Computed values

Formula, Space group, Method, Remark, Magnetic moment [μB per formula unit]
rhombohedral osmium aluminum chloride OsAlCl6, R-3m, r²SCAN, not the ground state, 0.00
CdGa4Sb4S, R3m, rev-vdW-DF2, -, 0.00